DFT results

r2SCAN meta-GGA predicts that sodium beryllium aluminum fluoride (NaBeAlF6) (space group P-31c) has a cell volume of 189.0 Å³, a number of atoms in the cell of 18 and a volume per atom of 10.50 Å³. r2SCAN meta-GGA predicts that PtRh2Cu (space group Cmmm) has a unit-cell volume (8 atoms) of 109.8 Å³. SevenNet-l3i5 (machine-learned potential) predicts that hafnium germanate (space group Pc) has a volume of the unit cell (Z = 2) of 128.7 Å³. r2SCAN meta-GGA gives Hg5CdS2Se2Te2 (space group C2) a unit cell volume of 724.7 Å³ and a number of atoms in the cell of 24.